Simulation summary

| crystal | symmetry | theory | result |
|---|---|---|---|
| MgCd3Te4 | #156 | TM | cell volume V 272.9 Å³; number of formula units Z 1 |
| cubic GeTe | - | DFT-PBE | cell volume V 218.0 Å³; number of atoms in the cell 8; volume per atom 27.24 Å³ |